Q: What does rMS-RPBEl give for Al3NbNi2 (P4/mmm, tetragonal)?
A: The unit cell volume is 80.88 Å³, the number of formula units Z is 1 and the volume per atom is 13.48 Å³.

Q: What does r²SCAN give for B3Mo3Ni (Cmcm, orthorhombic)?
A: The volume of the unit cell (Z = 4) is 286.7 Å³ and the volume per atom is 10.24 Å³.

Task: estimate the r²SCAN result for Mg2S4SeZn3 (R3m, rhombohedral).
Answer: unit-cell volume (hexagonal axes) 643.0 Å³ and number of formula units Z 3

Task: estimate the GGA-PBEsol result for Ba2SrMnS6 (Fm-3m).
Answer: unit cell volume 996.6 Å³ and number of atoms in the cell 40

Q: What does PBE+D3(BJ) give for TiVS4 (P2/m)?
A: The conventional cell volume is 101.1 Å³ and the number of formula units Z is 1.

Q: What does r²SCAN+rVV10 give for GdPS2Se2 (P-1, triclinic)?
A: The unit-cell volume (Z = 2) is 302.3 Å³.

Q: What does MACE-MPA-0 (machine-learned potential) give for MoSi (P213, cubic)?
A: The unit cell volume (Z = 4) is 116.7 Å³ and the volume per atom is 14.59 Å³.

Task: estimate the r²SCAN result for C4Hf2ScTi (R-3m, rhombohedral).
Answer: unit-cell volume (hexagonal axes) 287.0 Å³, number of formula units Z 3 and volume per atom 11.96 Å³

Q: What does r²SCAN give for O12Ru4Sr3 (I4/mmm, tetragonal)?
A: The volume of the unit cell is 469.7 Å³, the number of formula units Z is 2 and the volume per atom is 12.36 Å³.

Task: estimate the revPBE result for NaCuClI (P4/mmm).
Answer: cell volume (Z = 1) 107.0 Å³ and volume per atom 26.74 Å³

Q: What does r²SCAN give for C3Ga3Mo4Zr2 (C2/c, monoclinic)?
A: The cell volume is 676.8 Å³ and the number of formula units Z is 4.

Task: estimate the LDA result for BCoZn (P4/nmm, tetragonal).
Answer: volume of the unit cell (6 atoms) 58.78 Å³ and volume per atom 9.796 Å³